When tetragonal GaAl2P2Sb in No. 119 (at 3 GPa) is calculated with PBEsol, the lowest optical phonon frequency at Γ (imaginary shown as negative) is 65.09 cm-1, the directionally averaged lattice thermal conductivity κL at 300 K is 21.02 W m⁻¹ K⁻¹, the lattice thermal conductivity perpendicular to the c axis at 300 K is 24.65 W m⁻¹ K⁻¹ and the direction-averaged lattice contribution to the thermal conductivity at 300 K with every element isotopically pure is 21.48 W m⁻¹ K⁻¹. When orthorhombic Ca2Pd3Al5 in No. 72 is calculated with r2SCAN, the mean atomic volume is 18.9 Å^3/atom.